First-principles data

ZnRh2Mo (#123) by DFT-r2SCAN → ΔE_hull 0.0 meV per atom, cohesive energy Ec 4.84 eV atom⁻¹, total DOS at the Fermi energy 0.55 per eV per atom, γ_bare 5.20 mJ/(mol K²), density 10.94 g/cm³
Zn3TcZr4 (#123) by DFT-r2SCAN → ΔE_hull 1 meV per atom, cohesive energy Ec 4.56 eV atom⁻¹, total DOS at the Fermi energy 0.45 per eV per atom, γ_bare 8.48 mJ/(mol K²), density 7.49 g/cm³
EuNaO2 (#15) by DFT-r2SCAN → ΔE_hull 0.0 meV per atom, cohesive energy Ec 4.81 eV atom⁻¹, total DOS at the Fermi energy 0.06 per eV per atom, γ_bare 0.52 mJ/(mol K²), density 5.96 g/cm³
Ga2InPt8 (#12) by DFT-r2SCAN → ΔE_hull 80 meV per atom, cohesive energy Ec 5.28 eV atom⁻¹, total DOS at the Fermi energy 0.57 per eV per atom, γ_bare 14.7 mJ/(mol K²), density 17.57 g/cm³, formation energy per atom including spin-orbit coupling -0.377 eV atom⁻¹
TiCuSb (I4/mmm) by DFT-r2SCAN → ΔE_hull 110 meV per atom, cohesive energy Ec 3.98 eV atom⁻¹, total DOS at the Fermi energy 0.51 per eV per atom, γ_bare 3.60 mJ/(mol K²), density 7.48 g/cm³, formation energy per atom including spin-orbit coupling -0.266 eV atom⁻¹
Zr8C5 (#166) by DFT-r2SCAN → ΔE_hull 26 meV per atom, cohesive energy Ec 7.26 eV atom⁻¹, total DOS at the Fermi energy 0.30 per eV per atom, γ_bare 9.2 mJ/(mol K²), density 6.27 g/cm³
TaLi2O3 (#70) by DFT-r2SCAN → vibrational entropy at 50 K 5.4 J/(mol K), vibrational entropy at 100 K 22.8 J/(mol K), vibrational entropy at 200 K 67.8 J/(mol K), vibrational entropy at 298 K 109.2 J/(mol K), vibrational entropy at 600 K 199.2 J/(mol K), vibrational entropy at 1000 K 272.4 J/(mol K)
MgCo4Ga11 (P2/m) by DFT-r2SCAN → ΔE_hull 8 meV per atom, cohesive energy Ec 3.44 eV atom⁻¹, total DOS at the Fermi energy 0.31 per eV per atom, γ_bare 11.7 mJ/(mol K²), density 6.92 g/cm³
MgMnRu4Ga2 (P4/mmm) by DFT-r2SCAN → ΔE_hull 59 meV per atom, cohesive energy Ec 4.70 eV atom⁻¹, total DOS at the Fermi energy 0.69 per eV per atom, γ_bare 13.12 mJ/(mol K²), density 9.48 g/cm³
CaB2C2 (#127) by DFT-r2SCAN → ΔE_hull 22 meV per atom, cohesive energy Ec 6.35 eV atom⁻¹, total DOS at the Fermi energy 0.11 per eV per atom, γ_bare 1.30 mJ/(mol K²), density 2.67 g/cm³
CeNiSb2 (P21/m) by DFT-r2SCAN → ΔE_hull 25 meV per atom, cohesive energy Ec 4.24 eV atom⁻¹, total DOS at the Fermi energy 0.74 per eV per atom, γ_bare 6.92 mJ/(mol K²), density 7.75 g/cm³, formation energy per atom including spin-orbit coupling -0.808 eV atom⁻¹
SnAl3V12 (#47) by DFT-r2SCAN → ΔE_hull 86 meV per atom, cohesive energy Ec 4.54 eV atom⁻¹, total DOS at the Fermi energy 1.04 per eV per atom, γ_bare 39.2 mJ/(mol K²), density 5.89 g/cm³, formation energy per atom including spin-orbit coupling -0.160 eV atom⁻¹